| compound | system | theory | remark | result |
|---|---|---|---|---|
| amorphous TiO2 | Lu on Ti's site, mean over sites, Fermi level at the valence band's top, against hcp Lu and ω-Ti | r2SCAN | the same calculation in HSE06 failed its lab check; a learned potential made the glass | E_form for charge state 0 1.15 eV; E_form for charge state -1 1.47 eV |
| amorphous Hf16.67O66.67Si16.67 | F-for-O substitution, avg. over sites, E_F = 0 at the VBM, F2 and O2 molecule references | HSE06 | this method failed its lab check; a learned potential made the glass | E_form for charge state +1 -3.56 eV; E_form for charge state 0 1.51 eV; E_form for charge state -1 6.05 eV |